Simulation summary

* trigonal MoNa3Cl6 [P-31c], calculated at 300 K: r²SCAN+U+rVV10 median free path (heat carriers) 16 nm, median speed (heat carriers) 1.6 km/s, median lifetime (heat carriers) 9.1 ps
* monoclinic RuTi4Zr [C2/m]: r2SCAN shear modulus 65.5 GPa, Young's modulus 169 GPa, Poisson ratio 0.29, density 6.16 g/cm³, hydrostatic bulk modulus 132 GPa, universal anisotropy index 0.04